First-principles data

[r2SCAN+rVV10] C2H10CdCl4N2 (P21/c): mean phonon frequency (N) = 705 cm-1, mean phonon frequency (H) = 1742 cm-1, mean phonon frequency (Cd) = 104 cm-1, mean phonon frequency (C) = 811 cm-1, mean phonon frequency (Cl) = 144 cm-1